Compound	Symmetry	Method	Result
intermetallic Ti3Ni2RhGa3	P-62m	r2SCAN	mean Bader effective charge QB of Ti 1.35 e; mean Bader effective charge QB of Ni -1.07 e; mean Bader effective charge QB of Rh -1.13 e; mean Bader effective charge QB of Ga -0.26 e
intermetallic Mn4CoPt15	P4/mmm	r2SCAN	mean Bader effective charge QB of Mn 1.12 e; mean Bader effective charge QB of Co 0.80 e; mean Bader effective charge QB of Pt -0.35 e
HgVO3	P-1	r2SCAN+rVV10	mean Bader effective charge QB of Hg 0.66 e; mean Bader effective charge QB of V 2.29 e; mean Bader effective charge QB of O -0.98 e
intermetallic Y2In3	Cmce	r2SCAN	mean Bader effective charge QB of Y 1.51 e; mean Bader effective charge QB of In -1.01 e
KAg2YBr6	R3	r2SCAN+rVV10	mean Bader effective charge QB of K 0.85 e; mean Bader effective charge QB of Ag 0.53 e; mean Bader effective charge QB of Y 2.10 e; mean Bader effective charge QB of Br -0.67 e
intermetallic YSc2	C2/m	r2SCAN	mean Bader effective charge QB of Y 0.06 e; mean Bader effective charge QB of Sc 0.03 e
Mg4Ta3NbN8	R-3m	r2SCAN	mean Bader effective charge QB of Mg 1.73 e; mean Bader effective charge QB of Ta 2.28 e; mean Bader effective charge QB of Nb 2.03 e; mean Bader effective charge QB of N -1.97 e
rubidium zinc fluoride Rb3Zn2F9	R-3c	r2SCAN	mean Bader effective charge QB of Rb 0.92 e; mean Bader effective charge QB of Zn 1.67 e; mean Bader effective charge QB of F -0.68 e
intermetallic Y2MgCo2	Immm	r2SCAN	mean Bader effective charge QB of Y 1.42 e; mean Bader effective charge QB of Mg 1.24 e; mean Bader effective charge QB of Co -2.04 e
Sr2Pd6GeSb	C2/m	r2SCAN	mean Bader effective charge QB of Sr 1.46 e; mean Bader effective charge QB of Pd -0.52 e; mean Bader effective charge QB of Ge 0.20 e; mean Bader effective charge QB of Sb 0.02 e
manganese iron boride MnFe3B4	Pmm2	r2SCAN	mean Bader effective charge QB of Mn 0.77 e; mean Bader effective charge QB of Fe 0.53 e; mean Bader effective charge QB of B -0.59 e
Mg2NiRh2PdZn2	P-4m2	r2SCAN	mean Bader effective charge QB of Mg 1.59 e; mean Bader effective charge QB of Ni -0.56 e; mean Bader effective charge QB of Rh -1.10 e; mean Bader effective charge QB of Pd -0.89 e; mean Bader effective charge QB of Zn 0.24 e